Computed values

orthorhombic CsAlI4 [Pnna, No. 52] by HSEsol → net moment 0.0 μB per atom